Simulation summary

Formula, Space group, System, Method, Remark, Result
Au(100) (Fm-3m)/BaTiO3(100) (Amm2) stack, -, -, r2SCAN+rVV10 with HSE06 band edges, this method failed a lab check: a barrier's change between two metals on one substrate, Schottky barrier Φn 0.298 eV; Schottky barrier Φp 3.22 eV
Ce(AsO4)Cl, No. 12, -, r2SCAN meta-GGA, -, ΔE_hull 0.0 meV per atom; E_coh per atom 5.07 eV atom⁻¹; ρ_calc 4.55 g/cc
HgZnNi2F8, Cmmm, -, r2SCAN+U, -, Zn-site Vzz 2.35 ×10²¹ V/m²; electric field gradient asymmetry η at the zinc nucleus 0.63; Zn NQCC (absolute value) 6.93 MHz; highest zero-field quadrupole resonance frequency of the Zn nuclei 1.95 MHz; Ni-site Vzz -2.73 ×10²¹ V/m²
LaAg2Al10, No. 69, -, r2SCAN meta-GGA, -, atomic volume 17.9 A^3/atom
angelellite (Fe4As2O11), -, "substitutional Sn impurity at the Fe site (Sn_Fe) (site 2 of 2), 1 of 8 replaced", TM, not the ground state; doubtful: it includes the strain energy of another functional's geometry, substitution energy -1.42 eV
Mg2Au2In, No. 127, -, r2SCAN meta-GGA, -, "resistivity × MFP, worst axis 13.0 ×10⁻¹⁶ Ω m²"
AuGaS2, R-3m, -, optB88-vdW, -, computed band gap 0.66 eV
ZrNi3(10-10) (P6_3/mmc)/SrCN2(01-12) (R-3m) stack, -, -, r2SCAN+rVV10 with HSE06 band edges, this method failed a lab check: a barrier's change between two metals on one substrate, Schottky barrier Φn 1.76 eV; Schottky barrier Φp 2.65 eV
V2MoO8, No. 35, -, WC, doubtful: it includes the strain energy of another functional's geometry, E_form -2.13 eV atom⁻¹
SrFeN3, No. 63, -, r2SCAN meta-GGA, -, electron effective mass along a 0.57 mₑ; electron mass parallel to the c-axis 2.0 mₑ; electron effective mass along b 5.9 mₑ
Ba3Cu2O5, No. 71, -, HISS, -, atomic volume 16.0 A^3/atom
Ba5Mg4In, No. 123, -, r2SCAN meta-GGA, -, interband ε2 at 3 eV 6.8; interband ε2 at 5 eV 2.3